Simulation summary

[r2SCAN] ordered Ba0.75Sr0.25C2 in C2, No. 5, +1.8% shear strain between [100] and [010]: frequency of the lowest Γ-point optical mode (negative values denote imaginary frequencies) = 46.20 cm-1